Calculations on Co2CuAl4 (space group C2/m) with DFT (r2SCAN) (remark: another spin order may be lower) yield a net magnetic moment of 2.25 μB per formula unit. With DFT (r2SCAN), we obtain for orthorhombic lead cadmium oxide PbCd2O4 (space group Pbam) a total spin moment of 0.00 μB per formula unit. Calculations on trigonal niobium manganese gallium carbide NbMn3Ga2C2 (space group P3m1) with DFT (r2SCAN) yield a total spin moment per formula unit of 0.00 μB. Calculations on monoclinic copper cobalt rhodium oxide Cu2CoRhO4 (space group C2/m) with DFT-PBEsol yield a total spin moment per formula unit of 0.00 μB. With r2SCAN+rVV10, we obtain for hexagonal Al2TeSe (space group P-6m2) a net magnetic moment of 0.00 μB/formula unit. With DFT (LDA), we obtain for tetragonal hafnium vanadium cobalt silicide HfVCoSi2 (space group I-4m2) a net magnetic moment of 0.00 μB per formula unit. Calculations on tetragonal indium aluminum antimonide InAlSb2 (space group P-4m2) with DFT (r2SCAN) yield a magnetic moment of 0.00 μB per formula unit. With DFT-PBE, we obtain for Li3NdSb2 (space group P-3m1) (remark: 4f moments left out) a net moment of 0.00 μB/formula unit. Calculations on RbNpCuS3 (space group Cmcm) with HISS yield a total spin moment of 3.0 μB/formula unit. With r2SCAN+rVV10, we obtain for hexagonal calcium cadmium oxide CaCd4O5 (space group P-6m2) a magnetic moment of 0.00 μB per formula unit. Calculations on trigonal U2PH2Se (space group P-3m1) with DFT (r2SCAN) yield a net magnetic moment per formula unit of 0.00 μB. With r2SCAN+rVV10, we obtain for orthorhombic lithium manganese uranium selenide LiMnUSe4 (space group Imma) a net magnetic moment per formula unit of 6.00 μB. Calculations on trigonal tantalum tungsten nitride TaW30N48 (space group P-31m) with DFT (r2SCAN) yield a total magnetic moment of 1.88 μB per formula unit. Calculations on tetragonal TiNb2 intermetallic (space group I4/mmm) with DFT (r2SCAN) yield a magnetic moment of 0.00 μB/formula unit. With PBEsol+SOC, we obtain for monoclinic VSi2I6 (space group C2/m) (remark: another spin order may be lower) a total magnetic moment of 3.00 μB per formula unit. Calculations on monoclinic iron hafnium zirconium nitride FeHf2ZrN5 (space group Cm) with DFT (r2SCAN) yield a magnetic moment of 0.00 μB per formula unit. With DFT (r2SCAN), we obtain for MgGeP2 (space group I-42d) a total magnetic moment of 0.00 μB per formula unit. Calculations on monoclinic zinc tungsten oxide Zn2WO4 (space group C2/c) with r2SCAN+U yield a total spin moment of 0.00 μB per formula unit. With DFT (r2SCAN), we obtain for orthorhombic zirconium titanium chromium germanide ZrTiCr2Ge2 (space group Pmc2_1) a net moment of 0.31 μB per formula unit. With HSE06+D3, we obtain for rhombohedral MgIn2Se2S2 (space group R-3m) a total magnetic moment of 0.00 μB/formula unit. Calculations on orthorhombic Ti2NiPd intermetallic (space group Pmm2) with DFT (r2SCAN) (remark: the magnetic order is undecided) yield a net moment per formula unit of 0.00 μB. Calculations on hexagonal CuSeCN (copper selenocyanate) (space group P6_3mc) with r2SCAN+rVV10 yield a total magnetic moment of 0.00 μB per formula unit. Calculations on tetragonal Ti5Mn4Cu intermetallic (space group P4/mmm) with DFT (r2SCAN) (remark: the magnetic order is undecided) yield a total magnetic moment of 0.00 μB/formula unit. Calculations on tetragonal Zr8FeCoZn2 intermetallic (space group I4/mmm) with DFT (LDA) (remark: another spin order may be lower) yield a total spin moment of 0.95 μB/formula unit.